crystal & space group & case & functional & remark & result \\
\hline
Rb3Sc3HfS8 & R-3m & - & r2SCAN+rVV10 & - & conduction-band density-of-states effective mass 0.70 m0; effective DOS Nc (T = 300 K) 1.5e+19 cm^-3; energy offset of the second conduction band from the first 0.18 eV; hole effective mass mh* 0.72 m0; DOS effective mass m*_DOS (holes) 1.9 m0; effective DOS Nv (T = 300 K) 6.7e+19 cm^-3 \\
amorphous Cu44Zr29Ni16B11 & - & - & r²SCAN & a learned potential made the glass & Kubo-Greenwood resistivity at 300 K 181 micro-ohm cm \\
Cs2HgSe2 & Pbam & - & r2SCAN+rVV10 & - & pressure coefficient of the band gap dE_g/dP 56.4 meV/GPa; theoretical band gap volume deformation potential -0.89 eV; theoretical dE_g^dir/d ln V -1.07 eV; bulk modulus (K) 15.8 GPa \\
Rb₂Cd₂Te₂S & C2/m & - & HSE06 & - & theoretical Eg^dir 2.44 eV; bandgap calculated with spin–orbit coupling (SOC) 2.25 eV; theoretical smallest same-k valence-to-conduction gap with SOC 2.25 eV \\
YMoF6 & R-3 & - & r2SCAN+U shifted to the HSE06 gap & - & photon energy at which the direct absorption coefficient reaches 1 μm⁻¹ 4.75 eV; theoretical absorption onset energy minus bandgap 0.11 eV; photon energy at which the direct absorption coefficient reaches 10 μm⁻¹ 5.95 eV; direct absorption coefficient at 589 nm 0.00 per μm; ideal solar cell efficiency for a 0.5 μm thick absorber with direct absorption only 0.0 % \\
Ag₄BrCl₂F & Pmn2₁ & - & r2SCAN+rVV10 shifted to the HSE06 gap & - & refractive index at 589 nm for light polarized along a 2.13; refractive index for 589 nm light polarised parallel to the b-axis 2.21; RI at 589 nm (along c) 2.18 \\
(0001)-oriented Ba₆PdCu surface & P3̄1c & terminated by half a layer of Cu over 3 Ba & r²SCAN & - & average surface stress (fxx + fyy)/2 (positive in tension) -0.1 N/m \\
ordered ScHf₀.₅Ti₀.₅P₂ & P2/m & - & r²SCAN & - & mean imaginary part of the interband dielectric function from 800 to 2500 nm 13 \\
La₂Y₃Co₂ & C2/m & - & r²SCAN & - & mean atomic volume 29 Å^3/atom \\
AcFe₂PaO₈ & I4̄m2 & - & r2SCAN+U & - & ΘCW -0.18 K \\
In₄NP₃ & Amm2 & - & PBEsol & - & wavenumber of the lowest-lying optical phonon at the Brillouin zone centre (negative if imaginary) 46.70 1/cm \\
Cmcm ScGe(010) on Imma Zn2SnO4(001) [spinel (100)] & - & - & r2SCAN+rVV10 & - & minimum distance across the interface d_min 1.96 Å; interfacial dipole energy -0.742 eV \\